Crystal & Symmetry & Theory & Result & experiment \\
\hline
rock-salt TaC & Fm-3m & Eliashberg theory (on r2SCAN's linear response, with PBEsol's spin-orbit correction) & Sommerfeld coefficient γ in r2SCAN, with any correction for spin-orbit coupling 2.80 mJ/(mol K²); superconducting temperature by anisotropic Eliashberg theory in r2SCAN, with any correction for spin-orbit coupling 12.1 K; electron-phonon coupling λ 0.98; superconducting temperature by isotropic Eliashberg theory in r2SCAN, with any correction for spin-orbit coupling 11.9 K; spread of the superconducting gap over the Fermi surface in r2SCAN, with any correction for spin-orbit coupling 25 %; London penetration depth without defects in r2SCAN, with any correction for spin-orbit coupling 33 nm & Sommerfeld coefficient = 3.2 mJ/(mol K²) (nearly stoichiometric composition), electron–phonon coupling constant = 0.62 \\
Sc6CrBi2 & P-62m, no. 189 & DFT-r2SCAN & energy above hull 0.0 meV/atom; cohesive energy 4.03 eV/atom; states at Fermi level 0.22 per eV per atom; unenhanced Sommerfeld coefficient 4.77 mJ/(mol K²); density 5.72 g/cm³; formation energy with spin-orbit coupling -0.428 eV/atom & - \\
Gd2OsB6 & Pbam, no. 55 & DFT-r2SCAN & energy above hull 0.0 meV/atom; cohesive energy 6.57 eV/atom; states at Fermi level 0.05 per eV per atom; unenhanced Sommerfeld coefficient 1.17 mJ/(mol K²); density 9.60 g/cm³; formation energy with spin-orbit coupling -0.642 eV/atom & - \\
Ag3Au4Ga & Immm, no. 71 & DFT-r2SCAN & energy above hull 72 meV/atom; cohesive energy 3.18 eV/atom; states at Fermi level 0.28 per eV per atom; unenhanced Sommerfeld coefficient 5.20 mJ/(mol K²); density 14.15 g/cm³; formation energy with spin-orbit coupling -0.042 eV/atom & - \\
Cs2ScU3O12 & R-3m, no. 166 & DFT-r2SCAN & energy above hull 51 meV/atom; cohesive energy 6.19 eV/atom; states at Fermi level 0.42 per eV per atom; unenhanced Sommerfeld coefficient 18.0 mJ/(mol K²); density 6.05 g/cm³; formation energy with spin-orbit coupling -3.140 eV/atom & - \\
RhTe & P21/c & DFT-r2SCAN & energy above hull 0.0 meV/atom; cohesive energy 4.25 eV/atom; states at Fermi level 0.47 per eV per atom; unenhanced Sommerfeld coefficient 2.22 mJ/(mol K²); density 9.37 g/cm³; formation energy with spin-orbit coupling -0.383 eV/atom & - \\
YNi5Zn7 & Imm2, no. 44 & r2SCAN+DMFT at 600 K with a fixed double counting & magnetic ions' share of the states at the poorer edge of the gap by DMFT, taken as 0 if there is no gap or a wide band sets it 0.00 %; electronic heat capacity coefficient by DMFT 16.5 mJ/(mol K²) & - \\
LaFe2Al3 & Cmcm, no. 63 & DFT-r2SCAN & energy above hull 51 meV/atom; cohesive energy 4.34 eV/atom; states at Fermi level 0.57 per eV per atom; unenhanced Sommerfeld coefficient 8.04 mJ/(mol K²); density 5.10 g/cm³ & - \\
A15 Nb3Si & Pm-3n, no. 223 & r2SCAN+DMFT at 600 K with a fixed double counting, paramagnetic & paramagnet's gap by DMFT 0.0 eV; mass enhancement by DMFT 1.10; electronic heat capacity coefficient γ by DMFT, per formula unit 11.2 mJ/(mol K²); largest instantaneous local moment along one axis by DMFT 1.71 μB; paramagnet's largest lasting local moment along one axis by DMFT 0.11 μB & band gap = 0 eV (A15, a metal, no gap), Sommerfeld coefficient = 24 mJ/(mol K²) (A15) \\
Sr3LaMg8 & R3m, no. 160 & DFT-r2SCAN & energy above hull 11 meV/atom; cohesive energy 2.03 eV/atom; states at Fermi level 0.77 per eV per atom; unenhanced Sommerfeld coefficient 21.7 mJ/(mol K²); density 2.70 g/cm³ & - \\
SrCaZn3 & Cmcm, no. 63 & r2SCAN+rVV10, harmonic & ratio of the lowest phonon gap's upper edge to its lower (1 if there is no gap) by r2SCAN 1; zero-point energy by r2SCAN 21.2 meV per atom; vibrational entropy at 298 K by r2SCAN 209.5 J/(mol K) & - \\
YGa2Al & Pnma, no. 62 & DFT-r2SCAN & energy above hull 5 meV/atom; cohesive energy 3.92 eV/atom; states at Fermi level 0.18 per eV per atom; unenhanced Sommerfeld coefficient 1.72 mJ/(mol K²); density 5.40 g/cm³ & - \\